trigonal VTe$_{2}$ (vanadium ditelluride) [P$\bar{3}$m1], [1$\bar{1}$00], [0001] shear strain component = +1.2% by HSE06+D3(BJ) => electronic DOS in a window of about ±0.2 eV centered on the Fermi energy 0.385 states/eV per atom, DOS spin polarization near E$_{F}$ 44.42 %, maximum atom-resolved spin moment 1.831 μ_B, energy difference ΔE with respect to the unstrained lattice 0.286 meV/atom, shear stress 0.316 GPa
monoclinic IrHg$_{2}$Li$_{2}$O$_{6}$ [C2/m] by DFT-r2SCAN => shortest Ir–O distance 1.81 Å, shortest Hg–O distance 2.00 Å, shortest Li–O distance 2.04 Å